Q: What does r²SCAN give for Zr4FeCo3 (#139) (remark: metallic, and in good metals electrons carry most of the heat)?
A: The Pugh's ductility index (B/G) is 1.97, the vl is 5.40 km s⁻¹, the shear sound velocity is 2.97 km s⁻¹, the mean sound speed is 3.31 km s⁻¹, the Debye temp. is 387 K and the amorphous limit of the lattice thermal conductivity is 0.98 W/mK.